r²SCAN predicts that the (010) monoclinic molybdenum tetraphosphide surface (C2/c, no. 15) (top layer 2 P, then 2 P) has a work function of 5.31 eV. r2SCAN+D4 gives the (100) tetragonal MgAgCu2 surface (I-4m2, no. 119) (5.8 Å thick) (remark: doubtful) a work function of 4.19 eV. r²SCAN predicts that the (10-10) hexagonal PrPdZn surface (P-62m, no. 189) (top layer Zn, then Pd) has a work function of 3.80 eV. r²SCAN gives the (0001) surface of Ni3N (P6322) (no spin) a work function of 5.40 eV. r²SCAN gives the (110) monoclinic Hf2Nb3TiC6 surface (C2/m, no. 12) (9.0 Å thick) a work function of 3.36 eV. r²SCAN predicts that the (100) monoclinic vanadium diphosphide surface (C2/m, no. 12) (top layer P, then P and V) has a work function of 4.76 eV. r²SCAN predicts that the (001) orthorhombic La4PtAu3 surface (Pmm2, no. 25) (top layer La, then Au) has a work function of 2.70 eV. LDA predicts that the (100) tetragonal YNiCuSi2 surface (I-4m2, no. 119) (7.9 Å thick) has a work function of 4.37 eV. r²SCAN predicts that the (10-11) rhombohedral Ca2LaAg2Al7 surface (R-3m, no. 166) (top layer Ca, then Al) has a work function of 3.04 eV. r²SCAN predicts that the (110) surface of Zr2Au2In (P4/mbm) (ending in half a plane of Zr over Au) has a work function of 4.23 eV. r²SCAN gives the (100) tetragonal BaSr15 surface (P4/mmm, no. 123) (top layer 8 Sr, then BaSr7) a work function of 2.56 eV. r²SCAN predicts that the (001) tetragonal LaRu2P2 surface (I4/mmm, no. 139) (top layer La, then P) has a work function of 2.72 eV.